* Pt2HfSi2 (I4/mmm): r2SCAN+rVV10 E_f -0.76 eV/atom